Simulation summary

crystal	symmetry	system	theory	remark	result
NaCl-type BiSc	-	-	the RPA on the bulk modulus (on r2SCAN's orbitals)	-	bulk modulus by the RPA 66.7 GPa
cubic ZnRuFeV	F-43m	-	r2SCAN meta-GGA	-	interband ε2 (0.5 eV) 63; interband ε2 (0.75 eV) 54; interband ε2 (1 eV) 62; interband ε2 (1.25 eV) 48; interband ε2 (1.5 eV) 42; interband ε2 (2 eV) 33
tetragonal NiUP2	P4/nmm	-	PBEsol+SOC	doubtful	density of states within about 0.4 eV of the Fermi level 1.433 states/eV per atom; largest spin moment on one atom 0.794 μB; largest orbital moment on one atom, in size 0.925 μB
Ge26Se69Te5 glass	-	-	r2SCAN+rVV10	a learned potential made the glass	density 4.20 g/cm³
La2IrZn16	R3m	-	r2SCAN meta-GGA	-	unscreened plasma energy of free electrons 2.96 eV; least unscreened plasma energy over polarisations 2.91 eV; lowest plasmon 12.94 eV; plasmonic quality −ε1/ε2 at 633 nm 0.28; sunlight absorbed by an opaque piece 34 %; daylight through a 10 nm film 18 %
tetragonal Ir2MnMg	P4/mmm	-	r2SCAN meta-GGA	-	field gradient Vzz (Mn) 0.64 ×10²¹ V/m²; field gradient's asymmetry (Mn) 0.40; quadrupole coupling size (Mn) 5.11 MHz; highest NQR line (Mn) 1.49 MHz
monoclinic NbSc2C2	C2/c	-	r2SCAN meta-GGA	-	electrons per atom (filled shells, Sc 3d) 1.7; band centre from the Fermi level (filled shells, Sc 3d) -2.19 eV; electrons per atom (filled shells, Nb 4d) 4.0; electrons per atom (filled shells, C 2p) 3.4; band centre from the Fermi level (filled shells, C 2p) -3.02 eV
monoclinic SnSc2O5	C2/c	(310) slab	band alignment (HSE06, as a correction to r2SCAN)	about 0.4 eV less on a face of like energy	limiting barrier from InP by HSE06 at the most stable face 1.85 eV
Fdd2 Au2O3(010) on F-43m GaP(110)	-	-	r2SCAN+rVV10	-	work of separation 3.02 J/m²; shortest distance across 1.92 Å; interface dipole 0.60 eV
monoclinic AlInF4	C2/c	-	HSE06 hybrid DFT	-	calculated least direct gap 3.69 eV; calculated band gap with spin-orbit coupling 3.17 eV
K2PbO2	P-1	-	r2SCAN meta-GGA	-	mean Bader basin volume (K) 21.3 Å³; mean Bader basin volume (Pb) 33.9 Å³; mean Bader basin volume (O) 18.0 Å³
tetragonal Ru5Nb4Mg	P4/mmm	-	r2SCAN meta-GGA	-	resistivity times mean free path along worst axis 65.9 ×10⁻¹⁶ Ω m²; spin polarisation of current -2 %
monoclinic CrH2F2	C2/m	-	r2SCAN with spin–orbit coupling	-	magnetic anisotropy constant 1.06 MJ/m³; magnetic anisotropy energy 0.39 meV per magnetic atom
CsInP2O7	P21/c	-	r2SCAN meta-GGA	without LO-TO splitting	top optical phonon 1237 cm-1
tetragonal Cu4Pt3	I4/mmm	(100) slab, 4.1 Å film	DFT (PBEsol)	-	surface energy 2.14 J/m2
monoclinic Ge3Se2S	C2/m	-	HSE06 hybrid DFT	-	calculated band gap 0.16 eV
trigonal SrGe4O9	P321	at 300 K	r2SCAN meta-GGA	-	frequency below which heat is carried (50%) 101 cm-1; frequency below which heat is carried (90%) 341 cm-1
monoclinic RuCoAs2	P2_1/m	-	PBEsol+DMFT	-	largest lasting moment of a d shell in the paramagnet 0.107 μB; largest instantaneous moment of a d shell 1.440 μB; mass enhancement of the quasiparticles 1.233
K2CuPd3F12	C2/m	-	r2SCAN+U	-	calculated least direct gap 0.41 eV
ZnCoCr4O8	F-43m	-	r2SCAN+U and HSE06	signs depend on the cell's orientation	piezoelectric stress coefficient (e14) -0.02 C/m²
RbPr2CuS4	Cmcm	-	r2SCAN+rVV10	4f levels left out	calculated least direct gap 1.11 eV
AuGeP	C2	electrons	r2SCAN with spin–orbit coupling	The undoped crystal's own electrons and holes change the coefficient by 10 μV/K or more up to 10¹⁸ per cm³ at 600 K and up to 10¹⁹ at 900 K, and the second set's often at heavier doping and lower temperature too. Those values, of which some even have their sign reversed, hang on the gap, and on giving electrons and holes the same relaxation time. r2SCAN usually makes a gap too narrow. HSE06 gives these bands a gap of 0.57 eV	highest power factor over relaxation time (300 K) 18 ×10¹⁰ W/(m K² s); highest power factor over relaxation time (600 K) 52 ×10¹⁰ W/(m K² s); highest power factor over relaxation time (900 K) 86 ×10¹⁰ W/(m K² s)
anorpiment (As2S3)	P-1	-	r2SCAN+rVV10	-	nearest neighbours (As–S) 2.26 Å
tetragonal BaGdCuO5B	P4bm	-	r2SCAN meta-GGA	-	shear modulus 64 GPa; Young's modulus 163 GPa